Task: estimate the r2SCAN result for Ca2Ni4RhSb3 (P-4m2) (remark: metallic, and in good metals electrons carry most of the heat).
Answer: P-wave velocity V$_P$ 4.35 km/s, v$_t$ 1.89 km/s, mean acoustic wave velocity 2.13 km/s, Θ$_D$ 240 K and minimal lattice thermal conductivity (k$_{min}$) 0.65 W m⁻¹ K⁻¹